melilite-type Ba2ZnGe2O7, (110) surface, Ba termination above 2 O, from the bulk band edges by HSE06 → surface electron affinity 0.8 eV
Ta3TiC3Si (space group Cm), neutral vacant C site (next to 4 Ta and 1 Ti), 24-atom supercell by HSE12s → density of states within about 0.4 eV of the Fermi level 0.298 states/eV per atom
CaLaPd2Pt6B2 (space group P6/mmm) by r2SCAN → unscreened plasma energy of free electrons 4.08 eV, least unscreened plasma energy over polarisations 3.67 eV, lowest plasmon 20.96 eV, plasmonic quality −ε1/ε2 at 633 nm 0.17, sunlight absorbed by an opaque piece 40 %, daylight through a 10 nm film 27 %
Mg5NiRh4 (space group P4/mmm) by r2SCAN → nearest neighbours (Mg–Rh) 2.64 Å, nearest neighbours (Mg–Ni) 2.65 Å
FeGa3 (space group P42/mnm) by r2SCAN → mean static permittivity 39.5, mean polar phonon 34 meV, mean phonon 23 meV
Zr5Ru4Rh (space group P4/mmm) by r2SCAN → resistivity times mean free path along worst axis 20.8 ×10⁻¹⁶ Ω m²
I-Cu2WS4 by SG4 (remark: doubtful: it includes the strain energy of another functional's geometry) → energy of formation -0.4 eV per atom
Pt3V2Se8 (space group Pbam) by r2SCAN → gap slope with pressure -27.3 meV/GPa, calculated gap slope with log volume 0.87 eV, calculated least direct gap slope with log volume 1.13 eV, hydrostatic bulk modulus 32.0 GPa